We ran HSE06 with spin–orbit coupling on mobile holes (h⁺) in Ti2ZnCaO6 (space group C2/c) and found that its peak thermoelectric power factor per relaxation time at 300 K is 8.2 ×10¹⁰ W/(m K² s), its peak thermoelectric power factor per relaxation time at 600 K is 15 ×10¹⁰ W/(m K² s) and its peak thermoelectric power factor per relaxation time at 900 K is 19 ×10¹⁰ W/(m K² s).
When holes in ZrC5H5Br3 (space group P-1) is calculated with r2SCAN with spin–orbit coupling, the peak thermoelectric power factor per relaxation time at 300 K is 5.0 ×10¹⁰ W/(m K² s), the peak thermoelectric power factor per relaxation time at 600 K is 6.8 ×10¹⁰ W/(m K² s) and the peak thermoelectric power factor per relaxation time at 900 K is 6.7 ×10¹⁰ W/(m K² s).
When electron transport in AlCd2AgTe4 (space group I-42m) is calculated with HSE06 with spin–orbit coupling, the maximum PF/τ at 900 K with a Seebeck coefficient of at least 100 μV/K in magnitude is 6.8 ×10¹⁰ W/(m K² s).
When mobile holes (h⁺) in SnHg2Se4 (space group I-4) is calculated with HSE06 with spin–orbit coupling, the peak thermoelectric power factor per relaxation time at 300 K is 7.4 ×10¹⁰ W/(m K² s), the peak thermoelectric power factor per relaxation time at 600 K is 27 ×10¹⁰ W/(m K² s) and the peak thermoelectric power factor per relaxation time at 900 K is 51 ×10¹⁰ W/(m K² s).
We ran r2SCAN with spin–orbit coupling on electron transport in rock-salt lanthanum antimonide (space group Fm-3m) (remark: The undoped crystal's own electrons and holes change the coefficient by 10 μV/K or more up to 10²⁰ per cm³ at 300 K, up to 10²⁰ at 600 K and up to 10²⁰ at 900 K, and the second set's often at heavier doping and lower temperature too. Those values hang on the overlap, and on giving electrons and holes the same relaxation time. r2SCAN can close a real gap. HSE06 gives these bands no gap) and found that its peak thermoelectric power factor per relaxation time at 300 K is 4.0 ×10¹⁰ W/(m K² s), its peak thermoelectric power factor per relaxation time at 600 K is 15 ×10¹⁰ W/(m K² s) and its peak thermoelectric power factor per relaxation time at 900 K is 30 ×10¹⁰ W/(m K² s).
When mobile holes (h⁺) in SnHgCu2TeSe3 (space group Cm) is calculated with r2SCAN with spin–orbit coupling (remark: The undoped crystal's own electrons and holes change the coefficient by 10 μV/K or more up to 10²⁰ per cm³ at 300 K, up to 10²⁰ at 600 K and up to 10²⁰ at 900 K, and the second set's often at heavier doping and lower temperature too. Those values, of which some even have their sign reversed, hang on the overlap, and on giving electrons and holes the same relaxation time. r2SCAN can close a real gap), the peak thermoelectric power factor per relaxation time at 300 K is 9.4 ×10¹⁰ W/(m K² s), the peak thermoelectric power factor per relaxation time at 600 K is 31 ×10¹⁰ W/(m K² s) and the peak thermoelectric power factor per relaxation time at 900 K is 51 ×10¹⁰ W/(m K² s).
When holes in Cd2Sn2Sb3As (space group C2) is calculated with r2SCAN with spin–orbit coupling (remark: The undoped crystal's own electrons and holes change the coefficient by 10 μV/K or more up to 10¹⁹ per cm³ at 300 K, up to 10¹⁹ at 600 K and up to 10²⁰ at 900 K, and the second set's often at heavier doping and lower temperature too. Those values, of which some even have their sign reversed, hang on the gap, and on giving electrons and holes the same relaxation time. r2SCAN usually makes a gap too narrow. HSE06 gives these bands a gap of 0.04 eV), the maximum PF/τ at 300 K with a Seebeck coefficient of at least 100 μV/K in magnitude is 3.9 ×10¹⁰ W/(m K² s), the maximum PF/τ at 600 K with a Seebeck coefficient of at least 100 μV/K in magnitude is 15 ×10¹⁰ W/(m K² s) and the maximum PF/τ at 900 K with a Seebeck coefficient of at least 100 μV/K in magnitude is 33 ×10¹⁰ W/(m K² s).
We ran r2SCAN with spin–orbit coupling on electron transport in AgYSrSe2S (space group Cmcm) and found that its peak thermoelectric power factor per relaxation time at 300 K is 3.9 ×10¹⁰ W/(m K² s), its peak thermoelectric power factor per relaxation time at 600 K is 12 ×10¹⁰ W/(m K² s) and its peak thermoelectric power factor per relaxation time at 900 K is 23 ×10¹⁰ W/(m K² s).